First-principles data

DFT (r2SCAN) gives F11LaZr2 (Ibam) a rms displacement at 298 K (F, a) of 0.122 Å, a rms displacement at 298 K (F, b) of 0.138 Å and a rms displacement at 298 K (F, c) of 0.162 Å.